Simulation summary

TiTaN₃ (space group #161)
functional: DFT-r2SCAN
volume of the conventional unit cell (hexagonal axes, Z = 6): 330.3 Å³

Si₃H₈O(OH)₂ (space group #1)
functional: r2SCAN+D4
unit cell volume: 189.8 Å³
number of atoms in the cell: 16
volume per atom: 11.86 Å³

In₄AlAs₃Sb₂ (space group #8)
functional: DFT-PBEsol
unit cell volume: 587.9 Å³
number of formula units Z: 2
volume per atom: 29.40 Å³

Co₄NiCu (space group #156)
functional: EAM (force field)
unit cell volume (6 atoms): 67.28 Å³

Ag₃SrTa₃O₁₀ (space group #42)
functional: DFT-PBE
cell volume V (Z = 4): 964.2 Å³

ScZrCo (space group #36)
functional: DFT-r2SCAN
volume of the unit cell: 232.0 Å³
number of formula units Z: 4

GeBiTe₃ (space group #148)
functional: PET-OMat-S+D3(BJ) (machine-learned potential)
cell volume V (hexagonal axes, Z = 6): 964.9 Å³
volume per atom: 32.16 Å³

ZrRhAl₅ (space group #123)
functional: DFT-PBEsol
cell volume (7 atoms): 116.9 Å³

Ag2MgSnS4 (space group P-42m)
functional: DFT-r2SCAN
cell volume: 190.9 Å³
number of atoms in the cell: 8

Si₂HCl₅ (space group #14)
functional: HSE06+D3(BJ)
conventional cell volume: 831.4 Å³
number of formula units Z: 4

monoclinic ZrO₂
functional: BEEF-vdW
volume of the conventional unit cell: 145.6 Å³
number of atoms in the cell: 12

Sc₂Co₆B (space group #139)
functional: DFT-r2SCAN
volume of the conventional unit cell: 213.1 Å³
number of atoms in the cell: 18

YMn₆Sn₆ (space group #191)
functional: r2SCAN+rVV10
unit-cell volume (Z = 1): 249.7 Å³

CaPd3As2 (space group C2/m)
functional: DFT-r2SCAN
volume of the conventional unit cell: 648.4 Å³
number of atoms in the cell: 36

defect-spinel Al₂S₃
functional: DFT-r2SCAN
unit-cell volume: 1485 Å³
number of atoms in the cell: 80

ScHfN₂ (space group #166)
functional: DFT-HSE06
unit cell volume (hexagonal axes): 136.9 Å³
number of atoms in the cell: 12